Ba₂MgFeO₆ (space group Fm3̄m) was studied in HSE06, where its calculated E_g (one spin channel) equals 2.09 eV.
Cs₃Eu₄Cl₁₂ (space group Im3̄) was studied in HSE06, where its calculated E_g (one spin channel) equals 6.86 eV.
Within HSE06, Cs₂IrI₂Br₄ (space group I4/mmm) is found to have a calculated E_g (one spin channel) of 2.26 eV.
Within HSE06, KIrV₂O₈ (space group C2/m) is found to have a calculated E_g (one spin channel) of 3.28 eV.
Sr₃YFe₂O₉ (space group P3̄m1) was studied in HSE06, where its calculated E_g (one spin channel) equals 2.48 eV.
Ni₁₅O₁₆ (space group R3̄m) was studied in HSE06, where its calculated E_g (one spin channel) equals 4.04 eV.